Calculated properties

## La3Pd3Cu2 in Cmcm
r²SCAN results
cell volume: 717.4 Å³
number of formula units Z: 4

## zinc blende CdSe in No. 216
AM05 results
cell volume: 229.9 Å³
number of atoms in the cell: 8